Crystal; Space group; Theory; Remark; Result
orthorhombic Ti₂Pb₂N₃F₃; #47; r2SCAN; -; "conventional cell volume 130.8 Å³; number of atoms in the cell 10"
orthorhombic TlAs; #19; r2SCAN+rVV10; -; conventional cell volume (Z = 8) 452.0 Å³
Sn5Sb2Te8; P-3m1; r2SCAN+rVV10; -; "conventional cell volume 484.1 Å³; number of atoms in the cell 15; volume per atom 32.27 Å³"
rhombohedral CuSiAsTe; #160; PET-OMat-S (machine-learned potential); -; conventional cell volume (hexagonal axes, 12 atoms) 289.5 Å³
hexagonal AlPt₅; #189; r2SCAN; -; conventional cell volume (Z = 1) 90.23 Å³
monoclinic Cd₂Pb₄Se₅S; #12; PBEsol; doubtful: it relaxed to a cell whose proportions differ from the given one's by over 8%; conventional cell volume (24 atoms) 623.5 Å³
cubic InEu₂Li; #225; r2SCAN; -; "conventional cell volume (16 atoms) 494.6 Å³; volume per atom 30.91 Å³"
Cr7C3; Pnma; RPBE; -; "conventional cell volume 381.6 Å³; number of formula units Z 4"
tetragonal ordered W₁.₅Mo₁.₅Ni; #99; PBEsol; -; "conventional cell volume 113.6 Å³; number of atoms in the cell 8"
orthorhombic Ru₂CoSi₃; #19; r2SCAN; -; "conventional cell volume 297.1 Å³; number of atoms in the cell 24"
trigonal InCu₆La₂; #164; PBEsol; -; conventional cell volume (9 atoms) 159.5 Å³
hexagonal LiNO₃; #182; r2SCAN; -; "conventional cell volume 101.2 Å³; number of formula units Z 2"
tetragonal GaMg₃La₄; #123; r2SCAN; -; conventional cell volume (8 atoms) 242.2 Å³
tetragonal SnTaCo₂; #139; PBE; -; "conventional cell volume 116.8 Å³; number of formula units Z 2; volume per atom 14.60 Å³"
rutile (TiO₂); -; LDA; -; "conventional cell volume 60.69 Å³; number of atoms in the cell 6; volume per atom 10.11 Å³"
HfTi5In2; Cmmm; r2SCAN+D3(BJ)-ATM; -; "conventional cell volume 295.5 Å³; number of atoms in the cell 16"
tetragonal SnZr₂HfO₈; #115; PBE; -; "conventional cell volume 139.3 Å³; number of formula units Z 1; volume per atom 11.61 Å³"
monoclinic Mg₄S₂I₃Br; #8; rVV10; -; conventional cell volume (20 atoms) 528.2 Å³
GdNi4Si; Cmmm; r2SCAN; -; conventional cell volume (12 atoms) 161.2 Å³
trigonal PtKO₆I; #149; r2SCAN; -; conventional cell volume (Z = 1) 140.1 Å³
tetragonal GeSiO₄; #113; PBEsol; -; "conventional cell volume 103.4 Å³; number of formula units Z 2"
beta-Sn₃N₄; #176; PET-MAD-S 1.6 (machine-learned potential); -; "conventional cell volume 234.6 Å³; number of atoms in the cell 14"
B2 CuY; -; PET-OMat-S (machine-learned potential); -; "conventional cell volume 41.82 Å³; number of formula units Z 1"
Sc2ZrMg; Pmmm; r2SCAN; -; "conventional cell volume 95.23 Å³; number of formula units Z 1"
monoclinic PtHf₃Se₆Te₂; #10; HSE06+D3(BJ); -; "conventional cell volume (12 atoms) 290.1 Å³; volume per atom 24.17 Å³"
orthorhombic GaInLi; #62; r2SCAN; -; "conventional cell volume 243.8 Å³; number of atoms in the cell 12; volume per atom 20.32 Å³"
monoclinic PtZrS₄; #10; PBE+D3(BJ); -; "conventional cell volume (6 atoms) 118.3 Å³; volume per atom 19.72 Å³"
MgLaAgSi2; I-4m2; PBEsol; -; conventional cell volume (Z = 2) 197.8 Å³
triclinic MoPr₂B₂O₉; #2; r2SCAN+rVV10; -; "conventional cell volume (28 atoms) 355.9 Å³; volume per atom 12.71 Å³"
monoclinic ordered Si₂.₅Ge₁.₅C; #8; PBEsol; -; "conventional cell volume 318.3 Å³; number of atoms in the cell 20"
triclinic Sb₈Se₅STe₆; #1; PBE+D3(BJ); -; "conventional cell volume 577.5 Å³; number of atoms in the cell 20"
rhombohedral CdK₄N₂; #166; PBEsol; -; "conventional cell volume (hexagonal axes, Z = 3) 517.2 Å³; volume per atom 24.63 Å³"